Computed values

crystal & symmetry & method & electronic density of states near the Fermi level (within about 0.2 eV) [states/eV per atom] & spin polarization near the Fermi level [%] & isotropic shear modulus μ (Hill approximation) [GPa] & E$_{VRH}$ [GPa] & elastic stiffness constant C$_{11}$ [GPa] & elastic stiffness constant C$_{12}$ [GPa] \\
\hline
PtTiTe3S & P3m1 & rVV10 & 0.670 & 47.62 & 18.52 & 48.14 & 95.45 & 36.46 \\